DFT results

| crystal | symmetry | functional | result |
|---|---|---|---|
| InNbO3 | P-1 | r2SCAN | cell volume 1150 Å³; number of atoms in the cell 80 |
| Ga2AlPTe3 | Cm | PBEsol | cell volume (14 atoms) 379.1 Å³ |
| SnOSe | P213 | SevenNet-l3i5 (machine-learned potential) | cell volume 210.2 Å³; number of atoms in the cell 12; volume per atom 17.52 Å³ |
| B2Nb2SO7 | Cm | PBEsol | cell volume (24 atoms) 240.0 Å³ |
| Mn2SSe | P-6m2 | PBEsol | cell volume 64.11 Å³; number of formula units Z 1 |
| ScZr2In3 | Cmmm | r2SCAN | cell volume (Z = 2) 264.6 Å³ |
| Al6N2P3As | P3m1 | r2SCAN | cell volume 206.0 Å³; number of atoms in the cell 12 |
| NiAsO3 | P1 | r2SCAN+U | cell volume 120.2 Å³; number of atoms in the cell 10; volume per atom 12.02 Å³ |